Calculated properties

Crystal	Symmetry	Method	Result
BaLa2O4	P1, no. 1	HSEsol	unit cell volume 1117 Å³; number of formula units Z 8; volume per atom 19.95 Å³
GdMg2Au3	P-3m1, no. 164	DFT-r2SCAN	unit cell volume 120.5 Å³; number of atoms in the cell 6
SrPt5Si3	Cmcm, no. 63	DFT-r2SCAN	unit cell volume (Z = 4) 627.1 Å³; volume per atom 17.42 Å³
KBiHf2O6	Amm2, no. 38	DFT-PBEsol	unit cell volume (Z = 2) 278.4 Å³; volume per atom 13.92 Å³
MoWC2	P-6m2, no. 187	DFT-PBEsol	unit cell volume 81.77 Å³; number of formula units Z 2; volume per atom 10.22 Å³
NbMoS2Se2	P3m1, no. 156	PBE+D3(BJ)	unit cell volume 114.8 Å³; number of formula units Z 1
TaNbCo4B4	Cmmm, no. 65	PET-OMat-S (machine-learned potential)	unit cell volume 193.6 Å³; number of formula units Z 2; volume per atom 9.679 Å³
TiCu6Al	Pmm2, no. 25	DFT-PBEsol	unit cell volume (8 atoms) 97.70 Å³
BeMg2SeS2	Cm, no. 8	PET-OMAD-S (machine-learned potential)	unit cell volume 495.5 Å³; number of atoms in the cell 24
Ti2Nb4C3	P-3m1, no. 164	PET-OMat-S (machine-learned potential)	unit cell volume (Z = 1) 125.7 Å³
Ag4HfS4	I-42m, no. 121	DFT-PBE	unit cell volume (Z = 2) 425.7 Å³
Hf4RuAl	I422	rVV10	unit cell volume (Z = 2) 240.2 Å³; volume per atom 20.02 Å³